Simulation summary

We ran r2SCAN on S6 Si2 Sn1 (C2/c) and found that its vibrational entropy (50 K) is 29.7 J/(mol K), its vibrational entropy (100 K) is 82.8 J/(mol K), its vibrational entropy (200 K) is 174.6 J/(mol K), its vibrational entropy (298 K) is 244.8 J/(mol K), its vibrational entropy (600 K) is 387.9 J/(mol K) and its vibrational entropy (1000 K) is 499.5 J/(mol K).

When Cl1 O3 Se1 Tb1 (Pnma) is calculated with r2SCAN, the isochoric heat capacity (50 K) is 36.0 J/(mol K), the isochoric heat capacity (100 K) is 70.2 J/(mol K), the isochoric heat capacity (200 K) is 103.8 J/(mol K), the isochoric heat capacity (298 K) is 120.6 J/(mol K), the isochoric heat capacity (600 K) is 139.8 J/(mol K) and the isochoric heat capacity (1000 K) is 145.8 J/(mol K).

When potassium manganese sulfide (K$_{6}$MnS$_{4}$) (P6$_{3}$mc) is calculated with r2SCAN+rVV10, the isochoric heat capacity (50 K) is 96 J/(mol K), the isochoric heat capacity (100 K) is 191 J/(mol K), the isochoric heat capacity (200 K) is 248 J/(mol K), the isochoric heat capacity (298 K) is 262 J/(mol K), the isochoric heat capacity (600 K) is 271 J/(mol K) and the isochoric heat capacity (1000 K) is 273 J/(mol K).

When distrontium copper trioxide (Sr2CuO3) (Immm) is calculated with PBEsol, the lowest optical phonon at the zone centre (negative if imaginary) is 120.2 cm⁻¹, the mean linear thermal expansion coefficient at 300 K is 12.23 10⁻⁶/K, the mean Grüneisen parameter at 300 K is 1.533, the heat capacity at constant pressure at 300 K is 132.24 J/(mol K) and the entropy at 298.15 K is 148.56 J/(mol K).